Simulation summary

formula; symmetry; functional; cell volume V [Å³]; number of atoms in the cell
C3 Hf4 S1; Cmmm; DFT-PBEsol; 213.2; 16